According to GGA-PBEsol, F₆Na₃Zn (space group No. 12) has a cell volume V (20 atoms) of 255.7 Å³ and a volume per atom of 12.79 Å³.
According to r2SCAN+rVV10, NbS₂Sn (space group No. 194) has a cell volume V (Z = 2) of 166.6 Å³.